DFT results

| Compound | Space group | Case | observed | Functional | Remark | Result |
|---|---|---|---|---|---|---|
| Cu3Au-type PtCu3 | - | (111)-plane biaxial strain: +1.5% | - | PBE | - | electronic DOS in a window of about ±0.2 eV centered on the Fermi energy 0.431 states/eV per atom; mean Fermi velocity ⟨vF⟩ 5.522 10⁵ m/s; E(ε) − E(0) 4.550 meV/atom; half-trace of the in-plane stress tensor (compression negative) 3.866 GPa |
| Pa5SnSb3 | P6_3/mcm, no. 193 | - | - | r²SCAN+rVV10 | - | heat of formation -0.53 eV/atom |
| hexagonal lithium phosphide | - | (11-20)-plane biaxial strain: +1.5% | - | PBEsol | - | ε⊥ (normal to the (11-20) plane) -0.399 % |
| calcium fluoride | Fm-3m, no. 225 | - | - | PBE+D3(BJ) | - | CBM effective mass 0.55 m_0 |
| BaBiO2I | Cmcm | - | - | HSE06 | - | calculated E_gap 3.95 eV |
| Sn4TeSe3 | Pm-3m | - | - | PET-OMAD-S (machine-learned potential) | doubtful: the cell and its end members may not have kept one structure | ΔH_mix relative to SnTe (Fm-3m) and SnSe (Fm-3m) 28.63 meV/atom |
| calcium titanate | R-3, no. 148 | - | CaTiO3 (Pnma): band gap = 3.62 eV | r²SCAN+U | - | calculated E_gap 4.26 eV |
| CaLaP | R3m, no. 160 | - | - | r²SCAN+rVV10 | - | heat of formation -1.04 eV/atom |